compound, symmetry, case, functional, result
Cs4Zn3F10, Cmce, -, r²SCAN, elastic constant C44 15.0 GPa; elastic constant C55 17.2 GPa; elastic constant C66 13.9 GPa
C10H10Cu3N4O12, P2_1/c, -, r2SCAN+rVV10, ΔHf -0.66 eV/atom
AgCoO2 (silver cobalt oxide), P6_3/mmc, interstitial Co, HSE06, donor level (+1/0) above Ev 0.78 eV; donor level (+1/0) below Ec 1.98 eV
β-NaFeO2-type magnesium silicon nitride, -, "N vacancy, at (0.11, 0.16, 0.42), Wyckoff 4a", r2SCAN with HSE06 band edges, number of unpaired electrons in the +3 charge state 0.00; number of unpaired electrons in the +2 charge state 1; number of unpaired electrons in the +1 charge state 0.00; number of unpaired electrons in the 0 charge state 1; number of unpaired electrons in the -1 charge state 0.00; number of unpaired electrons in the -2 charge state 1
MnInZrTe3, Cmcm, -, r2SCAN+rVV10, maximum sphere-projected spin moment 4.03 μ_B
La2CuFeO6, R-3, evaluated at temperature T = 300 K, r2SCAN+U, median MFP of heat-carrying phonons 2.3 nm; thermal-conductivity-weighted median phonon group velocity 2.5 km s⁻¹; κ-weighted median phonon relaxation time 1.1 ps
I-42d CuAlSe2(101) on P63mc InN(11-20), -, -, r2SCAN+rVV10, ideal work of separation (W_sep) 1.34 J/m^2; minimum interfacial distance 1.82 Å; interfacial dipole shift 0.36 eV
Y5Ag2In, I4/mcm, -, r²SCAN, energy above the hull (EAH) 27 meV per atom; E_coh per atom 3.91 eV/atom; D_calc 5.90 g/cm^3
titanite-type CaGe2O5, C2/c, -, r²SCAN, αe 1.66; binding energy of the electron polaron 119 meV; polaronic electron mass 0.49 m0; Frohlich coupling strength for holes 4.96; h⁺ polaron binding energy 379 meV; mean energy of the longitudinal polar phonons 70 meV
MgGaAlSe2Te2, C2, -, PET-MAD-S 1.6 (machine-learned potential), atomic volume 29.0 Å³/atom
C3H5KN4O3S, P2_1/c, -, r2SCAN+rVV10, occupation n_2p per N atom 3.2; barycentre of the filled part of the N 2p band referenced to the valence band edge Ev -4.10 eV; occupation n_1s per H atom 0.6; barycentre of the filled part of the H 1s band referenced to the valence band edge Ev -5.35 eV; occupation n_3p per S atom 1.4; barycentre of the filled part of the S 3p band referenced to the valence band edge Ev -5.61 eV
LaRhP, I4_1md, -, r²SCAN, volume-normalized absorption cross section of a small nanosphere in water (400–700 nm) 17 μm²/μm³; volume-normalized absorption cross section of a small nanosphere in water (700–1350 nm) 5.6 μm²/μm³